DFT results

According to r²SCAN, Cu3Au3Zn8 (space group P-1) has a volume of 15.0 Å³ per atom.
According to GLLB-SC, BiTlF6 (space group Fm-3m) (+2.4% uniaxial strain along [001]) (remark: doubtful: the differences between the cells may be largely numerical noise or rounding) has a hole mass (harmonic mean over directions) of 0.742 m_e.
According to DFT-LDA, CBrN (space group I4mm) has a volume of 23.7 Å³ per atom.
According to r²SCAN, La₆CoRh₂Au (space group R3) has an elastic constant (C15) of 4.9 GPa.
According to r2SCAN+rVV10, C5H6ClN3O2 (space group P-1) has an elastic constant (C24) of -3.7 GPa, an elastic constant (C25) of -1.3 GPa, an elastic constant (C26) of 6.7 GPa, an elastic constant (C34) of 4.2 GPa, an elastic constant (C35) of 2.9 GPa and an elastic constant (C36) of 3.6 GPa.
At the r2SCAN+U level, La3FeO6 (space group Cmc21) (at 600 K) shows a frequency below which heat is carried in 100 nm grains (50%) of 52 cm-1 and a frequency below which heat is carried in 100 nm grains (90%) of 192 cm-1.
According to PBEsol+DMFT, HfV₃O₆ (space group R3̄) (using the HfNb₃O₆ cell parameters) has a largest lasting moment of a d shell in the paramagnet of 1.965 μB and a largest instantaneous moment of a d shell of 2.227 μB.
At the r2SCAN+rVV10 level, SiAsSe (space group Pnna) (at 600 kelvin) shows a lattice thermal conductivity (a) of 3.9 W/(m K), a lattice thermal conductivity (b) of 4.1 W/(m K) and a lattice thermal conductivity (c) of 0.56 W/(m K).
According to r²SCAN, Pd4Pt3In (space group C2/m) has a permittivity at 633 nm (ε1) of -13 and a permittivity at 633 nm (ε2) of 21.
At the r²SCAN level, BaAuGe2 (space group Cmcm) shows a field gradient Vzz (Ba) of -4.50 ×10²¹ V/m², a field gradient's asymmetry (Ba) of 0.65, a quadrupole coupling size (Ba) of 25.7 MHz, a highest NQR line (Ba) of 13.7 MHz, a field gradient Vzz (Ge) of 4.83 ×10²¹ V/m² and a field gradient's asymmetry (Ge) of 0.63.
According to r2SCAN+rVV10, FeSe₂ (space group Pbca) has a net moment of 0.00 μB per atom.
At the r2SCAN + spin-orbit coupling level, KMo3Se3 (space group P63/m) (remark: The undoped crystal's own electrons and holes change the coefficient by 10 μV/K or more up to 10²⁰ per cm³ at 300 K, up to 10²⁰ at 600 K and up to 10²⁰ at 900 K, and the second set's often at heavier doping and lower temperature too. Those values, of which some even have their sign reversed, hang on the overlap, and on giving electrons and holes the same relaxation time. r2SCAN can close a real gap. HSE06 gives these bands no gap) shows a undoped Seebeck coefficient with scattering by density of states (600 K) of -3 μV/K and a undoped Seebeck coefficient with scattering by density of states (900 K) of 1 μV/K.
According to MACE-MPA-0 (machine-learned potential), CrFeCoSi (space group F4̄3m) has a lowest optical phonon at the zone centre (negative if imaginary) of 182.5 cm⁻¹.
At the r2SCAN+rVV10 level, MoO₃ (space group Pc) shows an energy above hull of 79 meV/atom, a cohesive energy of 5.65 eV/atom and a density of 4.76 g/cm³. Measurements on MoO3 (molybdite, orthorhombic, Pnma) find a density of 4.692 g/cm³ (294 K). Measurements on MoO3 (rhombic, Pnma) find a cohesive energy of 5.5367 eV per atom (0 K).
At the r2SCAN+U level, TlNpO3 (space group P4/mbm) shows a largest spin moment within a sphere of 1.76 μB and a best other order less best altermagnet of -14 meV per magnetic atom.
According to r²SCAN, Y₃Al₂Si₄ (space group C2/m) has a resistivity times mean free path along worst axis of 23.4 ×10⁻¹⁶ Ω m².
At the r2SCAN+rVV10 level, Y4GePTe2 (space group P2/m) shows a band centre from the Fermi level (filled shells, P 3p) of -3.24 eV, an electrons per atom (filled shells, Te 5s) of 1.6, a band centre from the Fermi level (filled shells, Te 5s) of -12.29 eV, an electrons per atom (filled shells, Te 5p) of 4.6 and a band centre from the Fermi level (filled shells, Te 5p) of -3.92 eV.
At the r2SCAN+rVV10 with HSE06 band edges level, a MgS(100) [Fm3̄m]/InP(100) [F4̄3m] stack shows a valence offset (film less substrate) of -1.54 eV and a conduction offset (film less substrate) of 0.911 eV.
According to r2SCAN + spin-orbit coupling, CuMg2GaSe4 (space group I-42m) has a undoped Seebeck coefficient with scattering by density of states (900 K) of -729 μV/K.
According to r2SCAN+rVV10, CaLaMgTaO₆ (space group P2₁) has a bulk modulus of 158 GPa.
At the r²SCAN level, stannite Cu₂HgSnTe₄ (strained +1.5% in shear between [110] and [001]) shows a lowest optical phonon at the zone centre (negative if imaginary) of 36.23 cm⁻¹.
According to HSE, V4In3 (space group P6/mmm) (remark: not the ground state; doubtful) has a lowest optical phonon at the zone centre (negative if imaginary) of -178.1 cm⁻¹.
At the r2SCAN+rVV10 level, BaPdAgSb₂ (space group P4/nmm) shows a bulk modulus of 71 GPa.
According to MS0, SbTe₅ (space group P2/m) has a density of states within about 0.4 eV of the Fermi level of 0.425 states/eV per atom.